formula & symmetry & functional & result \\
\hline
Ba2InGa3 & Cm & HSEsol & volume of the conventional unit cell (12 atoms) 317.2 Å³; volume per atom 26.43 Å³ \\
BeNiSi & Pnma & r2SCAN meta-GGA & volume of the conventional unit cell 121.3 Å³; number of formula units Z 4 \\